Computed values

ZrNb2P (Cmcm, No. 63) | r2SCAN | real relative permittivity (n² − k²) at 633 nm: 3.5 | imaginary part of the dielectric function at 633 nm: 23
Y4Mg (I4/mmm, No. 139) | r2SCAN | real relative permittivity (n² − k²) at 633 nm: 2.1 | imaginary part of the dielectric function at 633 nm: 15
Pd2In (C2/m, No. 12) | r2SCAN | real relative permittivity (n² − k²) at 633 nm: -8.5 | imaginary part of the dielectric function at 633 nm: 17
Zr4InC2P (P-6m2, No. 187) | r2SCAN | real relative permittivity (n² − k²) at 633 nm: 6.6 | imaginary part of the dielectric function at 633 nm: 17
CaV2Ru3 (P4/mmm, No. 123) | r2SCAN | real relative permittivity (n² − k²) at 633 nm: 11 | imaginary part of the dielectric function at 633 nm: 41
Nb2PdSn (Immm, No. 71) | r2SCAN | real relative permittivity (n² − k²) at 633 nm: 0.02 | imaginary part of the dielectric function at 633 nm: 22
La5YN5 (C2/m, No. 12) | r2SCAN | real relative permittivity (n² − k²) at 633 nm: 5.0 | imaginary part of the dielectric function at 633 nm: 2.6
AuGa (Cmcm, No. 63) | r2SCAN | real relative permittivity (n² − k²) at 633 nm: -5.9 | imaginary part of the dielectric function at 633 nm: 23
TiNiRhAu (Pmmm) | r2SCAN | real relative permittivity (n² − k²) at 633 nm: 11 | imaginary part of the dielectric function at 633 nm: 52
Y2AuGa (P21/m, No. 11) | r2SCAN | real relative permittivity (n² − k²) at 633 nm: -4.4 | imaginary part of the dielectric function at 633 nm: 16
CuPdOSe (P4/nmm, No. 129) | r2SCAN | real relative permittivity (n² − k²) at 633 nm: 2.4 | imaginary part of the dielectric function at 633 nm: 15
SrPtAu11 (C2/m, No. 12) | r2SCAN | real relative permittivity (n² − k²) at 633 nm: -7.6 | imaginary part of the dielectric function at 633 nm: 14
Ti6CO2N3 (C2/m, No. 12) | r2SCAN | real relative permittivity (n² − k²) at 633 nm: -12 | imaginary part of the dielectric function at 633 nm: 9.4
LaYPd2 (Amm2) | r2SCAN | real relative permittivity (n² − k²) at 633 nm: 1.1 | imaginary part of the dielectric function at 633 nm: 17
La3Rh3Ga (Cmcm, No. 63) | r2SCAN | real relative permittivity (n² − k²) at 633 nm: 1.3 | imaginary part of the dielectric function at 633 nm: 19
InSnSe (P-3m1, No. 164) | r2SCAN+rVV10 | real relative permittivity (n² − k²) at 633 nm: 15 | imaginary part of the dielectric function at 633 nm: 2.9
Y4BiAs2Te (P2/m, No. 10) | r2SCAN+rVV10 | real relative permittivity (n² − k²) at 633 nm: 8.7 | imaginary part of the dielectric function at 633 nm: 7.9
Ti5Pd5Pt2 (C2/m) | r2SCAN | real relative permittivity (n² − k²) at 633 nm: 5.0 | imaginary part of the dielectric function at 633 nm: 24
La6RhIr2Pd (R3) | r2SCAN | real relative permittivity (n² − k²) at 633 nm: 2.4 | imaginary part of the dielectric function at 633 nm: 13
Y3PdAl5 (P-62m, No. 189) | r2SCAN | real relative permittivity (n² − k²) at 633 nm: 2.7 | imaginary part of the dielectric function at 633 nm: 23
Ba2PdBi5 (I4mm, No. 107) | r2SCAN+rVV10 | real relative permittivity (n² − k²) at 633 nm: -7.4 | imaginary part of the dielectric function at 633 nm: 15
Y2AlSi2 (P4/mbm, No. 127) | r2SCAN | real relative permittivity (n² − k²) at 633 nm: 9.5 | imaginary part of the dielectric function at 633 nm: 21
Rh5SnP (P4/mmm, No. 123) | r2SCAN | real relative permittivity (n² − k²) at 633 nm: 3.8 | imaginary part of the dielectric function at 633 nm: 22
Y2FeZn (P4/mmm, No. 123) | r2SCAN | real relative permittivity (n² − k²) at 633 nm: 0.68 | imaginary part of the dielectric function at 633 nm: 10